DFT results

BaMgPdAu in R3m, rhombohedral | r²SCAN | real part ε1 of the complex permittivity for 633 nm light -6.9 | imaginary part of the dielectric function at 633 nm 10
baddeleyite (ZrO2), vacancy–niobium defect pair (V(O)–Nb(Zr)) | HSE | Eb (Nb(Zr)• + V(O)•• → (Nb(Zr)–V(O))•••, energy released on pairing) -0.22 eV | Eb (Nb(Zr)• + V(O)• → (Nb(Zr)–V(O))••, energy released on pairing) 0.33 eV | Eb (Nb(Zr)× + V(O)• → (Nb(Zr)–V(O))•, energy released on pairing) 0.42 eV | Eb (Nb(Zr)× + V(O)× → (Nb(Zr)–V(O))×, energy released on pairing) 0.56 eV | Eb (Nb(Zr)′ + V(O)× → (Nb(Zr)–V(O))′, energy released on pairing) 0.46 eV | Eb (Nb(Zr)′ + V(O)′ → (Nb(Zr)–V(O))′′, energy released on pairing) 0.29 eV
CO2 phase III, -2.4% uniaxial deformation along [100] | r2SCAN-L | hole conductivity effective mass (directional harmonic mean) 3.255 mₑ
PdIn2 in Fm-3m, cubic | TPSS | N(E) within ~0.4 eV of EF 0.393 states/eV per atom
Ti2V3Fe in R-3m, rhombohedral | r²SCAN | logarithmic volume derivative of the magnetic moment 24.3 | bulk modulus (K) 169 GPa
Tl2BaThBr8 in Pmmm | r2SCAN+rVV10 | EFG tensor eigenvalue Vzz for Tl 5.47 ×10²¹ V/m² | electric field gradient asymmetry η at the thallium nucleus 0.06 | EFG tensor eigenvalue Vzz for Ba -5.57 ×10²¹ V/m² | electric field gradient asymmetry η at the barium nucleus 0.99 | modulus of the barium nuclear quadrupole coupling e²Qq/h 31.8 MHz | highest NQR transition frequency for Ba 18.3 MHz
Tl3NpSb2Se6 in C2/m, monoclinic | r2SCAN+rVV10 shifted to the HSE06 gap | long-wavelength refractive index 3.57 | ε_inf 12.8 | real part of the complex refractive index at 589 nm 4.61 | long-wavelength refractive-index anisotropy 0.040 | birefringence value (Δn) at λ = 589 nm 0.219 | direct optical absorption onset E_onset at 1 μm⁻¹ 1.58 eV
Zr2AlC MAX phase in P63/mmc | r²SCAN | R at λ = 450 nm 47 % | R at λ = 550 nm 40 % | R at λ = 633 nm 45 % | R at λ = 650 nm 46 %
Na4HfTe4 in I-42m, tetragonal | r2SCAN+rVV10 shifted to the HSE06 gap | ordinary-ray index of refraction at a wavelength of 589 nm 2.30 | n (E ∥ c, λ = 589 nm) 2.28
Mg6Zn5Ga in Cmmm, orthorhombic | r²SCAN | lightness (L*) 91 | CIELAB a* 9 | b* 3 | CIELAB chroma C* 9
MgZnNI in Pnma, orthorhombic, 300 K | r²SCAN | phonon frequency below which 50% of the heat is carried 47 cm-1 | phonon frequency below which 90% of the heat is carried 316 cm-1
Ga2Al2As2O9 in Pbam, orthorhombic, arsenic antisite on the gallium site, under the most favorable growth conditions for the defect | r2SCAN with HSE06 band edges (remark: further charges may be stable) | formation energy (EF = Eg/2) 1.16 eV
Rb2(OH)Br in P21/m, monoclinic, vacancy on the rubidium sublattice, site multiplicity 2, Wyckoff letter e, coordinates 0.21 0.25 0.38 | HSE (remark: further charges may be stable) | (0/1−) acceptor level above the valence band 0.88 eV | (0/1−) acceptor level below the conduction band 4.17 eV
Mg3Zr2 in R-3m, rhombohedral | r²SCAN (remark: without LO-TO splitting) | ω_max(Γ) 253 cm-1
HfSi on diamond(001) | r²SCAN | interfacial energy 2.81 J m-2
MgGa2SnN4 in Pm, monoclinic, neutral vacancy on the gallium sublattice (site 2 of 2), 32-atom supercell, elemental reference states | r²SCAN | E_f 6.95 eV
β-GaS, +3.38% [1-100]/[11-20] shear strain | PET-OMat-S+D3(BJ) (machine-learned potential) | lowest ω_opt(Γ) (< 0 if imaginary) 24.26 cm-1
SrAsH in R3m, rhombohedral | WC | median energy of optical transitions 3.712 eV
C3H10ClNO3 in P212121, orthorhombic | HSE | computed band-gap energy 6.82 eV
La3Sb2Te in Immm | r2SCAN+rVV10 | DOS at the Fermi level 0.35 per eV per atom
BiCd2FeO6 in P21/c, monoclinic | r²SCAN | ΘCW -279 K
Ca2AgSb in Fm-3m | r2SCAN+rVV10 | DOS at the Fermi level 0.041 per eV per atom
W7MoSe16 in P-6m2, hexagonal | r²SCAN | electron-phonon contribution to the band gap temperature coefficient at 300 K (fixed lattice) -0.19 meV/K | electron-phonon zero-point renormalization of the band gap (fixed lattice) -27 meV | constant-volume vibrational band-gap renormalisation at 300 K -65 meV
TiMoAl6 in P4/mmm, tetragonal | r²SCAN | DOS at the Fermi level 0.22 per eV per atom
NaCaP (110) in F-43m, cubic, 9.5 Å slab | r2SCAN+D3(BJ) | computed band-gap energy 1.67 eV
Sc4CuC2Sb in P-6m2, hexagonal, neutral antimony antisite on the copper site, 32-site supercell | r2SCAN+SOC | N(E) within ~0.4 eV of EF 0.430 states/eV per atom
K5Li2Te2 in P4/nmm, tetragonal | r²SCAN | magnetization M 0.00 Bohr magnetons per atom
NiInC in Pm, monoclinic | r²SCAN | volume 14.8 Å³ per atom
AgIrSbO6 in P-31c, trigonal | r²SCAN | closest Ir–O contact distance 1.94 Å | closest Sb–O contact distance 2.01 Å | closest Ag–O contact distance 2.35 Å
Li2Ca2BiSb in P-6m2, hexagonal | r2SCAN+rVV10 | closest Li–Bi contact distance 2.73 Å | closest Li–Sb contact distance 2.73 Å | closest Li–Ca contact distance 3.34 Å
Ag3(NO3)2(SCN) in P-1, triclinic | r²SCAN | average net Bader charge per Ag atom 0.70 e | average net Bader charge per C atom 0.60 e | average net Bader charge per N atom 0.14 e | average net Bader charge per S atom 0.22 e | average net Bader charge per O atom -0.56 e
Pb3SnSe3Te in R3m, rhombohedral | r²SCAN | volume 30.3 Å³ per atom